DFT results

Calculations on PbHfO₃ (lead hafnate) (R-3) with HSE06+D3 yield a frequency of the highest optical mode at Γ calculated with the HSE06 hybrid functional, neglecting LO–TO splitting of 679 cm^-1, a HSE06 intensity of the strongest IR band as a share of the total IR intensity of 41 %, an integrated molar absorption coefficient of the strongest IR line at the HSE06 level of 2176 km/mol per formula unit, a HSE06 total integrated infrared absorption intensity per unit volume of 66.23 km/mol per Å³ and a position of the strongest IR peak (HSE06) of 395 cm^-1.
With DFT (r2SCAN), we obtain for AsPdZr (P-62m) a reflectance at 450 nm of 46 %, a reflectance at 550 nm of 48 %, a reflectance at 633 nm of 47 % and a reflectance at 650 nm of 47 %.
Calculations on Sr6RhAu3 (P21/c) with DFT (r2SCAN) yield a d_NN(Sr–Rh) of 2.89 Å and a d_NN(Sr–Au) of 3.07 Å.
With DFT (r2SCAN), we obtain for epsilon-lutetium sulfide a mean atomic volume of 23.7 Å^3/atom.
Calculations on CaV₂O₆ (calcium metavanadate) (P-3) with DD-r2SCANH yield a calculated band gap of 5.09 eV.
With r2SCAN+D3, we obtain for Cu3Au-type Au₃Pd a lattice constant a of 4.042 Å.
With hybrid DFT (HSE06), we obtain for Cu2AlBS4 (I-4) (-0.8% biaxial strain in the (001) plane) a mean atomic volume of 16.2 Å^3/atom.
Calculations on BrCaNSr (R3m) with DFT (r2SCAN) yield a mean atomic volume of 22.4 Å^3/atom.
With hybrid DFT (HSE06), we obtain for H₆MnRbZn (P-6m2) a calculated minimum direct energy gap of 2.12 eV.
With r2SCAN+rVV10, we obtain for BiCs₃Te₃ (P2₁3) a mean atomic volume of 49.1 Å^3/atom.
Calculations on Ag₃Ga₇ (C2/m) with DFT (r2SCAN) yield an Im ε_inter at ħω = 3 eV of 8.7 and an Im ε_inter at ħω = 5 eV of 3.1.
With r2SCAN+rVV10, we obtain for CdGa₂Se₂Te₂ (C2) an occupied Te 5s band center relative to the valence band maximum of -10.68 eV, a Te 5p electron count per atom (filled states) of 4.4, an occupied Te 5p band center relative to the valence band maximum of -2.10 eV, a Se 4p electron count per atom (filled states) of 4.6 and an occupied Se 4p band center relative to the valence band maximum of -2.57 eV.